| Formula | Space group | Method | Volume of the conventional unit cell [Å³] | Number of formula units Z |
|---|---|---|---|---|
| Cu3TaSr2P4 | P42/mcm | r²SCAN | 387.4 | 2 |